| Formula | Space group | Functional | Remark | Result |
|---|---|---|---|---|
| diopside (MgCaSi<sub>2</sub>O<sub>6</sub>) | C2/c | HSEsol | - | cell volume (Z = 4) 431.6 Å³ |
| NbTaSe<sub>5</sub> | Pm | DFT (PBE) | - | cell volume (Z = 1) 201.2 Å³ |
| IrSe<sub>2</sub> | Pa-3 | DFT (r2SCAN) | - | cell volume (Z = 4) 221.8 Å³ |
| GaN | P-6m2 | DFT (LDA) | doubtful: it relaxed to a cell whose proportions differ from the given one's by over 8% | cell volume 50.31 Å³; number of atoms in the cell 4 |
| WIr | P4/nmm | MS1 | - | cell volume 118.4 Å³; number of atoms in the cell 8; volume per atom 14.80 Å³ |
| Cd<sub>2</sub>STe | Pmn2<sub>1</sub> | r2SCAN+rVV10 | - | cell volume (8 atoms) 235.1 Å³ |
| ReBrCl6 | C2/c | r2SCAN+rVV10 | - | cell volume 849.0 Å³; number of formula units Z 4 |
| LiMgCdInTe4 | I-4 | hybrid DFT (HSE06) | - | cell volume (16 atoms) 545.0 Å³ |